Simulation summary

Within r²SCAN, Ag$_{2}$F$_{8}$La (I422, tetragonal) is found to have an energy above hull (E$_{hull}$) of 75 meV per atom, a cohesive energy E$_{c}$ of 3.88 eV per atom and a density of 4.77 g/cm3.
Ba$_{2}$O$_{6}$PoSr (R-3, rhombohedral) was studied in r²SCAN, where its energy above hull (E$_{hull}$) equals 0.0 meV per atom, its cohesive energy E$_{c}$ equals 4.84 eV per atom, its density equals 6.56 g/cm3 and its formation energy E$_{f}$ calculated with spin–orbit coupling (SOC) equals -2.259 eV per atom.